First-principles data

B3AlNAs3 (P3m1) by r2SCAN -> average DOS within approximately ±0.2 eV of the Fermi level 0.114 states/eV per atom
LaNiAuGa (R3m) by HSE06 -> calculated E_g 0.00 eV